When 4H-SiC, doped with 10^19.35 cm⁻³ Al, grown at 1250 °C with anion share 1 is calculated with HSE06 defect energies in mass action, the base-10 logarithm of the hole concentration per cm³ is 18.15, the log₁₀(compensating charge density/cm⁻³) is 15.83 and the supersaturation in energy terms is 0.366 eV.